| Crystal | Symmetry | Functional | Result |
|---|---|---|---|
| ScAg3Hg2 | C2/m | r2SCAN | volume of the conventional unit cell 923.5 Å³; number of formula units Z 8 |
| CaPb$_5$ | Cmmm, orthorhombic | r2SCAN | volume of the conventional unit cell 365.4 Å³; number of formula units Z 2 |
| SrPt2SnAs | P21/m | PET-OMAD-S (machine-learned potential) | volume of the conventional unit cell 210.0 Å³; number of formula units Z 2 |
| I$_4$BrF$_3$ | Imm2, orthorhombic | rVV10 | volume of the conventional unit cell 476.3 Å³; number of atoms in the cell 16; volume per atom 29.77 Å³ |
| rock-salt SnTe | Fm-3m | PBE | volume of the conventional unit cell (Z = 4) 261.8 Å³; volume per atom 32.73 Å³ |
| NbVO$_4$F$_2$ | P6$_3$/mmc, hexagonal | r²SCAN+rVV10 | volume of the conventional unit cell (Z = 2) 262.9 Å³ |
| HfTiSe2Te2 | P3m1 | PBE+D3(BJ) | volume of the conventional unit cell (6 atoms) 148.1 Å³ |
| CaAg2In | Fm-3m | HSE06 | volume of the conventional unit cell 352.4 Å³; number of atoms in the cell 16; volume per atom 22.02 Å³ |
| Rb$_2$YScS$_4$ | P2/m, monoclinic | r²SCAN+D3(BJ)-ATM | volume of the conventional unit cell 204.3 Å³; number of atoms in the cell 8 |
| PbZrNAs | P3m1, trigonal | rev-vdW-DF2 | volume of the conventional unit cell 89.45 Å³; number of formula units Z 1; volume per atom 22.36 Å³ |
| Zr₂Rh₄AlBi | #166 | PET-OMAD-S (machine-learned potential) | volume of the conventional unit cell (hexagonal axes, 24 atoms) 401.4 Å³ |
| Fe4NiGe2 | R-3m | r2SCAN | volume of the conventional unit cell (hexagonal axes, Z = 3) 255.8 Å³ |